Computed values

When YCuSbO in P4/nmm, #129 is calculated with r2SCAN, the elastic constant (C11) is 130 GPa, the elastic constant (C12) is 77.1 GPa, the elastic constant (C13) is 54.1 GPa, the elastic constant (C33) is 112 GPa, the elastic constant (C44) is 33.3 GPa and the elastic constant (C66) is 54.2 GPa.
When C11H12Cl4CuN2 in C2/c is calculated with r2SCAN+rVV10 shifted to the HSE06 gap, the refractive index at long wavelengths is 1.76, the electronic permittivity is 3.09, the refractive index at 589 nm is 1.80, the birefringence at long wavelengths is 0.153, the birefringence at 589 nm is 0.177 and the Abbe number is 22.
When ordered K$_{0.5}$Na$_{1.5}$AuAs in Pm, #6 is calculated with r2SCAN, the energy above hull is 26 meV/atom, the cohesive energy is 2.66 eV/atom, the density is 5.55 g/cm³ and the formation energy with spin-orbit coupling is -0.572 eV/atom.
We ran r2SCAN + SOC on CuP$_{4}$Se$_{4}$I in Cmce, #64 and found that its valence spin splitting is 0.00 meV, its valence spin splitting coefficient α is 0.00 eV Å, its conduction spin splitting is 0.00 meV and its conduction spin splitting coefficient α is 0.00 eV Å.
We ran r2SCAN+rVV10 on Cu$_{3}$GaTe$_{4}$ in Pmn2$_{1}$, #31 and found that its nearest neighbours (Cu–Te) is 2.52 Å and its nearest neighbours (Ga–Te) is 2.63 Å.
We ran r2SCAN on Sr$_{2}$Pd$_{4}$GeBi$_{3}$ in P$\bar{4}$m2, #115 and found that its mean Bader basin volume (Sr) is 20.2 Å³, its mean Bader basin volume (Pd) is 23.4 Å³, its mean Bader basin volume (Ge) is 22.6 Å³ and its mean Bader basin volume (Bi) is 28.3 Å³.
When CoNSe in C2/m, #12 is calculated with r2SCAN+rVV10, the states at the Fermi level is 0.42 per eV per atom.
When WAlGe in Fdd2, #43 is calculated with r2SCAN, the bulk modulus is 189 GPa.
When electrons in LaTa7O19 in P-6c2 is calculated with r2SCAN + SOC, the Seebeck coefficient at 600 K (doping 1e+18 per cm³) is -682 μV/K, the Seebeck coefficient at 600 K (doping 1e+19 per cm³) is -484 μV/K, the Seebeck coefficient at 600 K (doping 1e+20 per cm³) is -288 μV/K and the Seebeck coefficient at 600 K (doping 1e+21 per cm³) is -108 μV/K.
We ran PBEsol on the (11$\bar{2}$0) face of WMo$_{2}$Ru$_{3}$ in P$\bar{6}$m2, #187 (thickness t = 5.5 Å) and found that its computed band gap is 0.00 eV.
When C3H2O4 in P41212 is calculated with r2SCAN+rVV10, the field gradient Vzz (H) is 2.62 ×10²¹ V/m², the field gradient's asymmetry (H) is 0.06, the quadrupole coupling size (H) is 0.181 MHz and the highest NQR line (H) is 0.138 MHz.
We ran r2SCAN + SOC on η-Ta$_{2}$N$_{3}$ (remark: The undoped crystal's own electrons and holes change the coefficient by 10 μV/K or more up to 10²¹ per cm³ at 300 K, up to 10²¹ at 600 K and up to 10²¹ at 900 K, and the second set's often at heavier doping and lower temperature too. Those values hang on the overlap, and on giving electrons and holes the same relaxation time. r2SCAN can close a real gap. HSE06 gives these bands no gap) and found that its undoped conductivity over relaxation time (c, 300 K) is 57 ×10¹⁸ per Ω m s, its undoped conductivity over relaxation time (c, 600 K) is 60 ×10¹⁸ per Ω m s and its undoped conductivity over relaxation time (c, 900 K) is 64 ×10¹⁸ per Ω m s.
When cesium sodium plutonium bromide (Cs3NaPu2Br9) in P-3m1, no. 164 is calculated with r2SCAN+U, the states at the Fermi level per eV per atom of its element (Pu 6d) is 0.020, the states at the Fermi level per eV per atom of its element (Pu 5f) is 3.12 and the states at the Fermi level per eV per atom of its element (Br 4p) is 0.028.
We ran r2SCAN on Fe$_{2}$CoPt in P4/mmm, #123 and found that its permittivity at 633 nm (ε1) is -4.7 and its permittivity at 633 nm (ε2) is 34.
When ZrW2O8 in P213 is calculated with revPBE, the computed band gap is 3.68 eV. When it is measured, the band gap is 4.0 eV (powder).
When the (010) face of ZnMoO$_{4}$ in P$\bar{1}$, #2 (a half-occupied layer of O termination above ZnO (out of Zn$_{2}$MoO$_{2}$), Mo, O, a half-occupied layer of O and 2 O, from the bulk band edges) is calculated with r2SCAN, the surface ionization energy is 7.86 eV.